When pseudobrookite-type Ta₃N₅(110) with a Pd(111) overlayer is calculated with r2SCAN+rVV10 (remark: this method failed its lab check), the work of separation is 1.86 J/m², the work of adhesion (at most twice the metal's surface energy) is 1.86 J/m² and the contact angle is 91 degrees.
We ran r²SCAN on the boron–gallium complex (B(Ge)–Ga(Si)) in zincblende SiGe (chemically ordered alloy) and found that its binding energy (positive if they attract) (B_Ge(-1) + Ga_Si(-1) → B_Ge–Ga_Si(-2)) is -0.36 eV.
When NiZr4Te8 (space group P-3m1) is calculated with r²SCAN, the volume is 28.0 Å³/atom.
When In₀.₄₁Zn₀.₄Hf₀.₁₉O₁.₃₉₅ glass is calculated with r2SCAN+rVV10 (remark: a learned potential made the glass), the mean Born charge (Hf) is 4.90 e, the mean Born charge (In) is 3.27 e, the mean Born charge (O) is -2.24 e and the mean Born charge (Zn) is 2.14 e.
We ran r2SCAN+rVV10 on In₃CuPd₂Er₃ (space group P-62m) and found that its volume is 20.4 Å³/atom.
As measured, BiOCl (P4/nmm) has a density of 7.72 g/cm³ (bismoclite) and a formation enthalpy of -87.7 kcal/mol, or -1.27 eV/atom (298 K). We ran r2SCAN+rVV10 on matlockite-type BiOCl and found that its energy above hull is 0.0 meV/atom, its cohesive energy is 3.74 eV/atom, its density is 7.76 g/cm³ and its formation energy with spin-orbit coupling is -1.346 eV/atom.
We ran r2SCAN+rVV10 with HSE06 band edges on a hydrogen vacancy in C₁₂H₆Li₂O₄ (space group P2₁/c) (4e (0.5, 0.05, 0.17), μ_i from equilibrium with the host's decomposition phases) (remark: further charges may be stable) and found that its formation energy with Fermi level in mid gap is 2.17 eV.
We ran HSE06 on oxygen on the nitrogen site (next to 6 Hf) in TiZrHf₂N₄ (space group P3m1) (substitution level 1/16) and found that its density of states within about 0.4 eV of the Fermi level is 0.224 states/eV per atom.